## Sr2Ni3Zn2 [C2/m]
DFT-r2SCAN results
shear elastic modulus: 24.6 GPa
modulus of elasticity: 64.4 GPa
Poisson coefficient: 0.31
calculated density: 5.51 g cm⁻³
bulk modulus: 56.1 GPa
AU: 0.99

## Co3PdSb12 [R-3]
DFT-r2SCAN results
shear elastic modulus: 53.6 GPa
modulus of elasticity: 133 GPa
Poisson coefficient: 0.24
calculated density: 7.51 g cm⁻³
bulk modulus: 86.8 GPa
AU: 0.16

## Ba2Pt [P42/mnm]
DFT-r2SCAN results
shear elastic modulus: 11.2 GPa
modulus of elasticity: 29.3 GPa
Poisson coefficient: 0.31
calculated density: 5.96 g cm⁻³
bulk modulus: 25.6 GPa
AU: 0.31

## Sc4MgIr2Cu [R-3m]
DFT-r2SCAN results
shear elastic modulus: 37.2 GPa
modulus of elasticity: 101 GPa
Poisson coefficient: 0.36
calculated density: 7.69 g cm⁻³
bulk modulus: 120 GPa
AU: 0.46

## Cr2CN [C2/m]
DFT-r2SCAN results
shear elastic modulus: 167 GPa
modulus of elasticity: 414 GPa

## CuSi2P3 [Imm2]
DFT-r2SCAN results
shear elastic modulus: 63.6 GPa
modulus of elasticity: 159 GPa
Poisson coefficient: 0.25
calculated density: 3.30 g cm⁻³
bulk modulus: 106 GPa
AU: 0.53

## BaAu2Ga6 [P4/mmm]
DFT-r2SCAN results
shear elastic modulus: 25.9 GPa
modulus of elasticity: 68.8 GPa
Poisson coefficient: 0.33
calculated density: 8.43 g cm⁻³
bulk modulus: 66.0 GPa
AU: 1.3

## ZnIn5S8 [F-43m]
DFT-r2SCAN results
shear elastic modulus: 19.5 GPa
modulus of elasticity: 53.5 GPa
Poisson coefficient: 0.37
calculated density: 4.68 g cm⁻³
bulk modulus: 69.4 GPa
AU: 0.96

## BaSrAg2Sb2 [P-3m1]
r2SCAN+rVV10 results
shear elastic modulus: 31.5 GPa
modulus of elasticity: 77.4 GPa
Poisson coefficient: 0.23
calculated density: 6.42 g cm⁻³
bulk modulus: 44.5 GPa
AU: 0.49

## La2ScSnO [P4/mmm]
DFT-r2SCAN results
shear elastic modulus: 33.7 GPa
modulus of elasticity: 87.2 GPa
Poisson coefficient: 0.29
calculated density: 6.43 g cm⁻³
bulk modulus: 65.4 GPa
AU: 2.5

## SrPdAgIn [R3m]
DFT-r2SCAN results
shear elastic modulus: 21.6 GPa
modulus of elasticity: 56.5 GPa
Poisson coefficient: 0.31
calculated density: 6.87 g cm⁻³
bulk modulus: 44.4 GPa
AU: 0.80

## Rb2MnCl4 [I4/mmm]
r2SCAN+U+rVV10 results
shear elastic modulus: 10.8 GPa
modulus of elasticity: 28.3 GPa
Poisson coefficient: 0.31
calculated density: 3.02 g cm⁻³
bulk modulus: 25.3 GPa
AU: 1.4
lab value: density 2.96 g/cm³ (K2NiF4 type, pycnometry)

## GaBi [Pnnm]
r2SCAN+rVV10 results
shear elastic modulus: 20 GPa
modulus of elasticity: 50 GPa

## FeGe2 [I4/mcm]
DFT-PBEsol results
shear elastic modulus: 93 GPa
modulus of elasticity: 230 GPa

## Sc4Mg5Pd2 [P2/m]
DFT-r2SCAN results
shear elastic modulus: 22.2 GPa
modulus of elasticity: 58.4 GPa
Poisson coefficient: 0.32
calculated density: 3.51 g cm⁻³
bulk modulus: 51.7 GPa
AU: 0.91

## MnZrSnO6 [P42nm]
r2SCAN+U results
shear elastic modulus: 104 GPa
modulus of elasticity: 268 GPa
Poisson coefficient: 0.29
calculated density: 5.84 g cm⁻³
bulk modulus: 213 GPa
AU: 1.5